Simulation summary

- Ag₂Al₇ in No. 162: HISS (remark: doubtful) DOS within ~0.2 eV of E_F 0.245 states/eV per atom
- Nb₆VSn in No. 65: DFT (r2SCAN) density of states at the Fermi energy including spin-orbit interaction 0.84 per eV per atom
- ScIn(AsO₄)₂ in No. 119, calculated at 300 K: DFT (r2SCAN) size of cubic forces relative to harmonic forces in per cent for classical thermal motion 14, four-phonon scattering as a percentage of all scattering of heat-carrying phonons 6, tunnelling contribution as a percentage of thermal conductivity 6
- Hf₂PTe in No. 194: DFT (r2SCAN) Hf-5d N(E_F) per eV per Hf atom 0.55, P-3p N(E_F) per eV per P atom 0.047, Te-5s N(E_F) per eV per Te atom 0.014, Te-5p N(E_F) per eV per Te atom 0.10
- Sr₅Cu₂In in No. 140: DFT (r2SCAN) optical absorption per unit volume of a small spherical particle in water between 400 and 700 nm 43 μm²/μm³, optical absorption per unit volume of a small spherical particle in water between 700 and 1350 nm 7.2 μm²/μm³
- La3Y4In4 in Immm: DFT (r2SCAN) mean net atomic charge of La from Bader analysis 1.20 e, mean net atomic charge of Y from Bader analysis 1.27 e, mean net atomic charge of In from Bader analysis -2.17 e
- Sr3ScIn12 in P4/mmm: DFT (r2SCAN) mean net atomic charge of Sr from Bader analysis 1.25 e, mean net atomic charge of Sc from Bader analysis 1.38 e, mean net atomic charge of In from Bader analysis -0.43 e
- RbSc5Te4Se4 in Cm, +3.6% biaxial strain in the (001) plane: CHGNet 0.3.0+D3(BJ) (machine-learned potential) E(ε) − E(0) 7.118 meV/atom, average in-plane stress (tensile positive) 1.139 GPa